Cr3Ga/6H-SiC (0001) Schottky junction / r²SCAN with HSE06 band edges (remark: this method failed its lab check) / Schottky barrier Φ_n: 1.13 eV / Schottky barrier Φ_p: 1.78 eV
Tl/AlGaN2 (000-1) Schottky junction / r²SCAN with HSE06 band edges (remark: this method failed its lab check) / Schottky barrier Φ_n: 3.08 eV / Schottky barrier Φ_p: 1.11 eV